PbCdSeTe [P1], Sn substituting for Pb (next to 3 Se), 1 in 9
functional: HSEsol
calculated largest spacing between adjacent energy levels near the Fermi level: 0.745 eV
calculated energy of the lowest unoccupied state relative to the highest occupied state: 0.745 eV

rock-salt YN [Fm-3m], vanadium-on-Y substitution, site fraction 1/16
functional: BEEF-vdW
calculated largest spacing between adjacent energy levels near the Fermi level: 0.638 eV
calculated energy of the lowest unoccupied state relative to the highest occupied state: 0.000 eV
measured: undoped YN (Fm-3m): band gap = 1.5 eV

Cu3VS2Te2 [Cmm2]
functional: HSEsol
calculated largest spacing between adjacent energy levels near the Fermi level: 1.250 eV
calculated energy of the lowest unoccupied state relative to the highest occupied state: 1.250 eV

PtSe2 [R-3m]
functional: HSE
calculated largest spacing between adjacent energy levels near the Fermi level: 0.410 eV
calculated energy of the lowest unoccupied state relative to the highest occupied state: 0.410 eV
measured: PtSe2 (1T, P-3m1): band gap = 0.62 eV (film, bilayer, scanning tunneling spectroscopy)

CdSnAsSb [Cc], Zn-on-Cd substitution, site fraction 1/8
functional: HISS
calculated largest spacing between adjacent energy levels near the Fermi level: 0.554 eV
calculated energy of the lowest unoccupied state relative to the highest occupied state: 0.554 eV

In4AlP3Sb2 [I-4m2]
functional: r²SCAN+rVV10
calculated largest spacing between adjacent energy levels near the Fermi level: 0.658 eV
calculated energy of the lowest unoccupied state relative to the highest occupied state: 0.658 eV

Ag3NO3Se [R3c], Br substituting for O, 1 in 12
functional: LDA
calculated largest spacing between adjacent energy levels near the Fermi level: 0.825 eV
calculated energy of the lowest unoccupied state relative to the highest occupied state: 0.000 eV

MgCdZnSe3 [P3m1], Al-on-Zn substitution (site 2 of 2), site fraction 1/6
functional: GGA-PBEsol
remark: doubtful
calculated largest spacing between adjacent energy levels near the Fermi level: 0.770 eV

HfTiS3Se [Cm], P substituting for S (site 6 of 6), 1 in 18
functional: HSE06+D3(BJ)
calculated largest spacing between adjacent energy levels near the Fermi level: 0.800 eV
calculated energy of the lowest unoccupied state relative to the highest occupied state: 0.000 eV

Sc4In2Al2ON7 [Cm], close dopant pair
functional: HSE
calculated largest spacing between adjacent energy levels near the Fermi level: 1.891 eV
calculated energy of the lowest unoccupied state relative to the highest occupied state: 0.000 eV

CsRbMg2Bi2 [P4mm], Li-on-Mg substitution, site fraction 1/8
functional: HSE
calculated largest spacing between adjacent energy levels near the Fermi level: 0.828 eV
calculated energy of the lowest unoccupied state relative to the highest occupied state: 0.000 eV

arsenopyrite-type IrN2
functional: HSEsol
calculated largest spacing between adjacent energy levels near the Fermi level: 1.085 eV
calculated energy of the lowest unoccupied state relative to the highest occupied state: 1.085 eV